DFT results

crystal; space group; method; remark; result
Heusler Ni₂VSn; -; PBE; in its own antiferromagnetic order; magnetic moment 0.00 μB/formula unit
ScZnIn; P6̄2m; r²SCAN; -; net magnetic moment 0.00 μB/formula unit
cinnabar HgTe; P3121; r²SCAN; -; total magnetic moment per formula unit 0.00 μB
Ba₂PtH₄; I4/mmm; r²SCAN; -; net magnetic moment per formula unit 0.00 μB